Calculated properties

1. rhombohedral Cu₂MgRh₄S₈ [No. 166]: HSE06+SOC undoped Seebeck coefficient (a, 600 K) -544 μV/K, undoped Seebeck coefficient (a, 900 K) -402 μV/K, undoped Seebeck coefficient (c, 600 K) -683 μV/K, undoped Seebeck coefficient (c, 900 K) -476 μV/K
2. orthorhombic Ti₃MoZn [No. 63]: r²SCAN interband ε2 (0.5 eV) 97, interband ε2 (0.75 eV) 59, interband ε2 (1 eV) 49, interband ε2 (1.25 eV) 43, interband ε2 (1.5 eV) 41, interband ε2 (2 eV) 28